Rh2NiY4 (space group No. 166)
functional: r²SCAN
mean Bader basin volume (Y): 16.9 Å³
mean Bader basin volume (Ni): 21.3 Å³
mean Bader basin volume (Rh): 33.7 Å³

Na2Mg2S3O12 (space group No. 15)
functional: r²SCAN
mean Bader basin volume (Na): 8.6 Å³
mean Bader basin volume (Mg): 4.7 Å³
mean Bader basin volume (S): 3.4 Å³
mean Bader basin volume (O): 16.2 Å³

Sc3KCs2F12 (space group No. 166)
functional: r²SCAN
mean Bader basin volume (Cs): 40.1 Å³
mean Bader basin volume (K): 19.6 Å³
mean Bader basin volume (Sc): 8.1 Å³
mean Bader basin volume (F): 17.3 Å³

Cu2RuSc3 (space group No. 123)
functional: r²SCAN
mean Bader basin volume (Sc): 11.0 Å³
mean Bader basin volume (Ru): 24.0 Å³
mean Bader basin volume (Cu): 21.8 Å³

Ba6As3N (space group No. 148)
functional: r²SCAN+rVV10
mean Bader basin volume (Ba): 32.9 Å³
mean Bader basin volume (As): 53.1 Å³
mean Bader basin volume (N): 22.9 Å³

Np2AsH2Se (space group No. 164)
functional: r²SCAN
mean Bader basin volume (Np): 19.6 Å³
mean Bader basin volume (As): 25.8 Å³
mean Bader basin volume (H): 6.7 Å³
mean Bader basin volume (Se): 26.0 Å³

C20H10ClN5OS (space group P-1)
functional: r²SCAN+rVV10
mean Bader basin volume (C): 9.8 Å³
mean Bader basin volume (H): 5.4 Å³
mean Bader basin volume (O): 17.2 Å³
mean Bader basin volume (N): 17.5 Å³
mean Bader basin volume (S): 22.9 Å³
mean Bader basin volume (Cl): 30.2 Å³

TlNiAu2O6 (space group C2/c)
functional: r²SCAN+U
mean Bader basin volume (Tl): 15.8 Å³
mean Bader basin volume (Ni): 8.6 Å³
mean Bader basin volume (Au): 16.3 Å³
mean Bader basin volume (O): 11.1 Å³